DFT results

* tetragonal Cu3 Pt1 Ti8 (P4/mmm, #123): r²SCAN conventional cell volume 184.8 Å³, number of formula units Z 1
* hexagonal Au4 La3 Pt2 (P-62m, #189): r²SCAN conventional cell volume (Z = 1) 207.5 Å³
* tetragonal Au2 Sn1 (I4/mmm, #139): PBEsol conventional cell volume 116.2 Å³, number of formula units Z 2, volume per atom 19.37 Å³
* hexagonal Cr3 Fe3 Li1 P4 (P-6m2, #187): PBE conventional cell volume 130.2 Å³, number of atoms in the cell 11